Mo2PbBaO8 (space group #82) by HSE06 -> cell volume (Z = 2) 383.4 Å³, volume per atom 15.98 Å³
Ti2ZrHfO8 (space group #82) by MACE-MPA-0 (machine-learned potential) -> cell volume (24 atoms) 265.1 Å³, volume per atom 11.05 Å³
BaMgPdCd (space group Cm) by HSE12s -> cell volume (8 atoms) 232.2 Å³
Tl2SnPbTe3 (space group Cm) by LDA -> cell volume 453.7 Å³, number of atoms in the cell 14, volume per atom 32.40 Å³
NiV5 (space group #65) by LDA -> cell volume 146.1 Å³, number of atoms in the cell 12, volume per atom 12.17 Å³
ZnHgF4 (space group #65) by SevenNet-0 (machine-learned potential) -> cell volume 176.7 Å³, number of formula units Z 2
Cd5SSe2Te2 (space group #160) by LDA -> cell volume (hexagonal axes) 680.1 Å³, number of atoms in the cell 30
spherocobaltite (CoCO3) by r²SCAN -> cell volume (hexagonal axes, 30 atoms) 277.8 Å³, volume per atom 9.260 Å³
H3OPbI3 (space group #40) by r²SCAN -> cell volume (Z = 4) 903.7 Å³, volume per atom 28.24 Å³
Ga2Y6N (space group #225) by r²SCAN -> cell volume 862.7 Å³, number of atoms in the cell 36
spinel Al2CdO4 by PBEsol -> cell volume 591.3 Å³, number of formula units Z 8
Ni3MnS4 (space group #215) by PET-OMat-S (machine-learned potential) -> cell volume 137.4 Å³, number of formula units Z 1
Ir2FeLa2 (space group #71) by r²SCAN -> cell volume 218.7 Å³, number of atoms in the cell 10
GeGaF5 (space group C2/c) by r²SCAN -> cell volume (Z = 4) 371.6 Å³
cubic TiSnO3 by r²SCAN+rVV10 -> cell volume (Z = 1) 59.57 Å³, volume per atom 11.91 Å³
MgZnTe2 (space group P3m1) by LDA -> cell volume (4 atoms) 117.4 Å³
In3Al2BN6 (space group Cm) by LDA -> cell volume (Z = 2) 281.9 Å³
Ru3Ta2Ti (space group #123) by PET-OMAD-S (machine-learned potential) -> cell volume 90.02 Å³, number of formula units Z 1
Zr2GeC MAX phase by PET-MAD-S 1.6 (machine-learned potential) -> cell volume 132.5 Å³, number of formula units Z 2
In4TeSe2 (space group Pnnm) by r²SCAN+rVV10 -> cell volume (Z = 4) 813.1 Å³
Cr3V2 (space group #139) by PBEsol -> cell volume 117.6 Å³, number of atoms in the cell 10, volume per atom 11.76 Å³
ScBe2SmS5 (space group #38) by r²SCAN+rVV10 -> cell volume (108 atoms) 1977 Å³, volume per atom 18.31 Å³
MoW3S2Se6 (space group #156) by GFN1-xTB (tight binding) -> cell volume 221.5 Å³, number of atoms in the cell 12
Bi3MgCa2Rb3 (space group #67) by r²SCAN+rVV10 -> cell volume 1430 Å³, number of atoms in the cell 36, volume per atom 39.73 Å³
GaZnAgSe3 (space group #1) by HSE06 -> cell volume (6 atoms) 147.0 Å³, volume per atom 24.50 Å³
W5Ta4 (space group #139) by r²SCAN -> cell volume 300.4 Å³, number of formula units Z 2, volume per atom 16.69 Å³
Ta4Ag3LiO12 (space group #146) by r²SCAN -> cell volume (hexagonal axes) 713.4 Å³, number of formula units Z 3, volume per atom 11.89 Å³
In2CdS4 (space group #227) by PBEsol -> cell volume 1277 Å³, number of formula units Z 8, volume per atom 22.81 Å³
CaGa2As2 (space group P21/c) by PET-OMat-S (machine-learned potential) -> cell volume (Z = 4) 470.7 Å³, volume per atom 23.54 Å³
Mg2HgBeS4 (space group #160) by LDA -> cell volume (hexagonal axes) 489.1 Å³, number of formula units Z 3, volume per atom 20.38 Å³
Ho2NaRbO4 (space group #187) by PBEsol -> cell volume 122.3 Å³, number of formula units Z 1, volume per atom 15.29 Å³
Mn2PtPd (space group P4/mmm) by HSE06 (remark: not the ground state) -> cell volume 61.61 Å³, number of atoms in the cell 4